Formula & Symmetry & Theory & Remark & Result \\
\hline
R$\bar{3}$m RbSmS$_{2}$ (0001) deposited on R$\bar{3}$c Al$_{2}$O$_{3}$ (0001) & - & r²SCAN+rVV10 with HSE06 band edges & 4f levels left out & valence-band edge of the film above that of the substrate 2.62 eV; conduction-band edge of the film above that of the substrate -2.49 eV \\
In$_{4}$NPAs$_{2}$ & P3m1, #156 & HSE06 hybrid DFT & - & calculated E$_{g}$ 0.00 eV \\
Ce-Co-Ni compound Ce$_{2}$CoNi$_{2}$ & C2/m, #12 & r2SCAN meta-GGA & - & net spin moment 0.02 μB per atom \\
Bi$_{2}$O$_{6}$Se & Ccce, #68 & r2SCAN meta-GGA & - & 1D u$_{rms}$(Bi) at 0 K 0.033 Å; 1D u$_{rms}$(Se) at 0 K 0.036 Å; 1D u$_{rms}$(O) at 0 K 0.063 Å \\